Compound & Symmetry & Theory & Phonon entropy Sph(50 K) [J/(mol K)] & Phonon entropy Sph(100 K) [J/(mol K)] & Phonon entropy Sph(200 K) [J/(mol K)] & Phonon entropy Sph(298 K) [J/(mol K)] & Phonon entropy Sph(600 K) [J/(mol K)] & Phonon entropy Sph(1000 K) [J/(mol K)] & experiment \\
\hline
CsKNaSb & P-3m1, #164 & r2SCAN+rVV10 & 41.6 & 93.2 & 156.8 & 195.6 & 264.8 & 315.6 & - \\
RbSc(SeO3)2 & P63mc, #186 & DFT (r2SCAN) & 31 & 85 & 178 & 249 & 400 & 521 & - \\
LiSr2Be(B2O5)(BO3) & P21/c, #14 & DFT (r2SCAN) & 18 & 63 & 158 & 240 & 432 & 602 & - \\
KCrO2 & R-3m & r2SCAN+U & 2.4 & 14.0 & 44.8 & 72.8 & 133.6 & 182.8 & - \\
BSeF & P3m1 & r2SCAN+rVV10 & 7.5 & 21.0 & 46.5 & 66.9 & 110.1 & 145.8 & - \\
CuZn2MnSe4 & I-42m & DFT (r2SCAN) & 42.4 & 112.8 & 224.0 & 297.6 & 433.6 & 534.4 & - \\
Ra2ScO3F & I4mm & DFT (r2SCAN) & 24.5 & 69.3 & 146.3 & 203.7 & 316.4 & 403.9 & - \\
BiMnO(AsO4) & P-1, #2 & r2SCAN+U & 17.6 & 53.6 & 124.0 & 180.0 & 299.2 & 396.8 & - \\
Pr4NS3Cl3 & P63mc, #186 & DFT (r2SCAN) & 51 & 138 & 278 & 375 & 558 & 696 & - \\
SiPN3 & P21 & DFT (r2SCAN) & 1.0 & 6.0 & 25.5 & 47.5 & 106.5 & 162.0 & - \\
AuF3 & R-3c, #167 & DFT (r2SCAN) & 15.2 & 44.0 & 91.6 & 125.6 & 191.2 & 241.2 & AuF3 (P6122): standard entropy = 27.3 cal/(mol K) (298 K) \\
Sr2TiO4 & P21/c, #14 & DFT (r2SCAN) & 13.3 & 49.0 & 116.2 & 168.0 & 275.8 & 361.2 & Sr2TiO4 (tetragonal, I4/mmm): standard entropy = 159 J/(mol K) (298 K) \\
BeGeAsP & I212121, #24 & DFT (r2SCAN) & 6.0 & 23.6 & 60.0 & 90.0 & 152.8 & 202.0 & - \\
Ag2MoO4 & Fd-3m, #227 & DFT (r2SCAN) & 44.8 & 95.9 & 172.9 & 226.8 & 334.6 & 420.0 & standard entropy = 213 J/(mol K) (298.15 K) \\
Ba3Sr3NbO8 & R-3m, #166 & DFT (r2SCAN) & 54 & 150 & 320 & 444 & 688 & 876 & - \\
Ni2V2O7 & P21/c, #14 & r2SCAN+U & 8 & 40 & 121 & 192 & 351 & 483 & - \\
Ca2PdO4 & Pbam, #55 & DFT (r2SCAN) & 4.9 & 23.8 & 76.3 & 124.6 & 231.0 & 317.1 & - \\
antifluorite Rb2Se & Fm-3m, #225 & r2SCAN+rVV10 & 34.8 & 75.9 & 124.5 & 153.9 & 205.8 & 243.9 & - \\
C2H6N4O & P21/c, #14 & r2SCAN+rVV10 & 16 & 47 & 104 & 153 & 270 & 385 & - \\
MnGa2F6 & C2/c & r2SCAN+U & 32.4 & 87.3 & 182.7 & 253.8 & 396.9 & 508.5 & - \\
alpha-Cu2P2O7 & C2/c & DFT (r2SCAN) & 14 & 51 & 124 & 189 & 337 & 464 & - \\
La5Sn3Br & P63/mcm, #193 & DFT (r2SCAN) & 76.5 & 190.8 & 333.9 & 421.2 & 576.9 & 691.2 & - \\
CuInTeS & I212121, #24 & r2SCAN+rVV10 & 25.6 & 62.4 & 117.6 & 154.4 & 222.0 & 272.4 & - \\
hexagonal La(OH)3 & - & DFT (r2SCAN) & 8.4 & 30.1 & 79.8 & 121.8 & 212.8 & 286.3 & standard entropy = 117.81 J/(mol K) (hexagonal, 298 K) \\
CaCN2 & R-3m & DFT (r2SCAN) & 3.6 & 16.0 & 46.0 & 70.8 & 123.6 & 168.4 & standard entropy = 81.6 J/(mol K) (F5_1, 298 K) \\
MgFe2SnO6 & R3 & r2SCAN+U & 6 & 30 & 100 & 167 & 316 & 437 & - \\
Ca3SnH2 & Cmcm, #63 & DFT (r2SCAN) & 19.2 & 57.0 & 114.6 & 154.2 & 237.0 & 306.6 & - \\
RbSb2F7 & P21/c, #14 & r2SCAN+rVV10 & 46 & 116 & 230 & 313 & 475 & 600 & - \\
ordered Mg0.75Cd0.25Se & P-43m, #215 & r2SCAN+rVV10 & 10.4 & 26.2 & 51.8 & 69.6 & 103.2 & 128.4 & - \\
Ba3Zr2TiO9 & P-3m1, #164 & DFT (r2SCAN) & 26 & 98 & 243 & 357 & 592 & 777 & - \\
ZnGeN2 & P21/c, #14 & DFT (r2SCAN) & 3.6 & 16.8 & 45.2 & 70.4 & 127.6 & 175.2 & - \\
Cu(BF4)2 & C2/m, #12 & r2SCAN+rVV10 & 32 & 82 & 167 & 235 & 387 & 516 & - \\